Computed values

1. Na₄MgGe₂Se₆ (C2, no. 5): r2SCAN meta-GGA CV at 50 K 121 J/(mol K), CV at 100 K 226 J/(mol K), CV at 200 K 291 J/(mol K), CV at 298 K 308 J/(mol K), CV at 600 K 320 J/(mol K), CV at 1000 K 322 J/(mol K)